DFT results

Task: estimate the HSE06 result for KGeBrF2 (Pnma).
Answer: calculated Eg 4.90 eV

Task: estimate the r²SCAN result for Li2ThRe2O7 (I4/mmm).
Answer: max. atomic moment 1.14 μ_B, μ_0M_s 0.00 T and lowest energy among non-FM spin configurations, referenced to FM -134 meV per magnetic atom